## LiYPdGe (F-43m)
r2SCAN results
distance to the next valence band: 0.28 eV

## HfO2 (No. 29)
r2SCAN results
distance to the next valence band: 0.03 eV

## MgCrO4 (No. 63)
r2SCAN results
distance to the next valence band: 0.01 eV

## RbNaGeO3 (No. 33)
r2SCAN results
distance to the next valence band: 0.00 eV

## C9H16O5Si2 (No. 15)
r2SCAN+rVV10 results
distance to the next valence band: 0.00 eV

## Ba2CaAl2As4 (No. 12)
r2SCAN+rVV10 results
distance to the next valence band: 0.19 eV

## Ca4GeI4 (No. 12)
r2SCAN+rVV10 results
distance to the next valence band: 0.72 eV

## Rb2Zn2Te2S (C2/m)
r2SCAN+rVV10 results
distance to the next valence band: 0.18 eV

## C23H14Br2O (No. 2)
r2SCAN+rVV10 results
distance to the next valence band: 0.05 eV

## SnGe4Te4Se (No. 160)
r2SCAN+rVV10 results
distance to the next valence band: 0.28 eV

## BaBr2·H2O (No. 62)
r2SCAN results
distance to the next valence band: 0.03 eV

## K8Bi2Te (No. 71)
r2SCAN+rVV10 results
distance to the next valence band: 0.02 eV

## SrMg3(CO3)4 (No. 155)
r2SCAN results
distance to the next valence band: 0.41 eV

## Li4SrBr6 (No. 63)
r2SCAN results
distance to the next valence band: 0.00 eV

## InGaSnF6 (No. 156)
r2SCAN+rVV10 results
distance to the next valence band: 1.44 eV

## C8H14O8 (P-1)
r2SCAN+rVV10 results
distance to the next valence band: 0.02 eV

## Pa2O4S (No. 166)
r2SCAN results
distance to the next valence band: 0.00 eV

## RbHgF (No. 129)
r2SCAN+rVV10 results
distance to the next valence band: 1.98 eV

## K3Sc3ZrS8 (No. 166)
r2SCAN results
distance to the next valence band: 0.00 eV

## KCu2ICl2 (P21/m)
r2SCAN+rVV10 results
distance to the next valence band: 0.00 eV

## GaPO4 (P21)
r2SCAN results
distance to the next valence band: 0.07 eV

## Cs4HgAs2 (R-3m)
r2SCAN+rVV10 results
distance to the next valence band: 0.24 eV

## NaLuAs2O7 (No. 5)
r2SCAN results
distance to the next valence band: 0.02 eV

## BaSi2P2 (No. 105)
r2SCAN results
distance to the next valence band: 0.68 eV

## cubic HfP2O7 (No. 205)
r2SCAN results
distance to the next valence band: 0.00 eV

## TlBSe3 (No. 9)
r2SCAN results
distance to the next valence band: 0.52 eV

## Sr4Ta2O9 (No. 60)
r2SCAN results
distance to the next valence band: 0.00 eV

## C10H16Br2N2O2S (No. 2)
r2SCAN+rVV10 results
distance to the next valence band: 0.00 eV

## Mg(NO3)2 (P-3m1)
r2SCAN+rVV10 results
distance to the next valence band: 0.19 eV

## Ac3ScRh2O9 (P-3m1)
r2SCAN results
distance to the next valence band: 0.00 eV

## BaGe3Se4 (No. 6)
r2SCAN+rVV10 results
distance to the next valence band: 0.03 eV

## SrCeP2 (No. 166)
r2SCAN+rVV10 results
distance to the next valence band: 0.00 eV